{"formula": "La₄Co₃MnO₁₂", "sg": "P1̄", "case": "(001) face, terminated by O over La₂O", "xc": "DFT-r2SCAN", "electron work function [eV]": 2.5}
{"formula": "MAB phase manganese aluminum boride", "case": "(010) face, terminated by half a layer of Al over Mn", "xc": "DFT-r2SCAN", "electron work function [eV]": 4.0}